Task: estimate the rVV10 result for TiOBr (Pmmn, orthorhombic).
Answer: cell volume 109.9 Å³ and number of formula units Z 2

Task: estimate the MACE-MPA-0 (machine-learned potential) result for Mg2GeSiO6 (R3, rhombohedral).
Answer: cell volume (hexagonal axes, 30 atoms) 286.5 Å³

Q: What does DFT-r2SCAN give for Ta3SnH2 (P42/mmc)?
A: The cell volume is 157.7 Å³ and the number of atoms in the cell is 12.

Task: estimate the DFT-r2SCAN result for the iridium beryllium silicide IrBeSi (F-43m, cubic).
Answer: cell volume (12 atoms) 166.3 Å³

Task: estimate the DFT-r2SCAN result for TaNbMo8 (P4/m).
Answer: cell volume (10 atoms) 161.0 Å³ and volume per atom 16.10 Å³

Task: estimate the r2SCAN+U result for the cesium iron titanium oxide Cs2FeTiO4 (Cmc2_1, orthorhombic).
Answer: cell volume 651.5 Å³, number of atoms in the cell 32 and volume per atom 20.36 Å³

Task: estimate the DFT-r2SCAN result for the scandium gallium oxide ScGaO3 (Pnma, orthorhombic).
Answer: cell volume (Z = 4) 201.6 Å³

Task: estimate the r2SCAN+rVV10 result for CsIF (I4/mmm, tetragonal).
Answer: cell volume 397.2 Å³, number of formula units Z 4 and volume per atom 33.10 Å³

Task: estimate the PET-OMat-S (machine-learned potential) result for L10 FePd.
Answer: cell volume 25.92 Å³, number of atoms in the cell 2 and volume per atom 12.96 Å³

Q: What does PW91 give for B33 ZrNi (Cmcm, orthorhombic)?
A: The cell volume (8 atoms) is 133.8 Å³ and the volume per atom is 16.73 Å³.

Q: What does DFT-r2SCAN give for intermetallic YNb2Mn9 (C2/m, monoclinic)?
A: The cell volume (24 atoms) is 377.8 Å³ and the volume per atom is 15.74 Å³.

Task: estimate the DFT-r2SCAN result for intermetallic LaAgPb (P6_3mc, hexagonal).
Answer: cell volume (6 atoms) 165.7 Å³

Task: estimate the DFT-r2SCAN result for the lithium silver bromide Li3AgBr4 (I-42m, tetragonal).
Answer: cell volume 419.5 Å³ and number of formula units Z 2

Q: What does DFT-HSE06 give for Sc6PtSeS (P-6, hexagonal)?
A: The cell volume is 177.1 Å³ and the number of formula units Z is 1.

Q: What does r2SCAN0 give for intermetallic YNiAl2 (Cmcm, orthorhombic)?
A: The cell volume (Z = 4) is 281.1 Å³.

Task: estimate the HSE12s result for BaCuSO (Pmmm, orthorhombic).
Answer: cell volume (4 atoms) 80.37 Å³